Simulation summary

[r²SCAN] IrPtGa2 (space group P4/mmm): ⟨V_Bader⟩(Ir) = 17.9 Å^3, ⟨V_Bader⟩(Pt) = 18.6 Å^3, ⟨V_Bader⟩(Ga) = 10.5 Å^3
[r2SCAN+rVV10 with HSE06 band edges] ordered Ba1.5Sr1.5SbN (space group P63/mmc), substitutional C on the Sb site, site 2a: 0 0 0: (+/0) CTL above the VBM = 0.43 eV, (+/0) CTL below the CBM = 0.91 eV, (0/-) CTL above the VBM = 0.84 eV, (0/-) CTL below the CBM = 0.51 eV
[r2SCAN+U] CaFeV(P2O7)2 (space group P1): mean Bader charge on calcium atoms = 1.68 e, mean Bader charge on iron atoms = 2.08 e, mean Bader charge on vanadium atoms = 2.08 e, mean Bader charge on phosphorus atoms = 3.88 e, mean Bader charge on oxygen atoms = -1.53 e
[r2SCAN+U] Sr4MnFe3O12 (space group Im-3m): magnetisation μ0M = 0.77 T, DOS spin polarization at EF = 35 %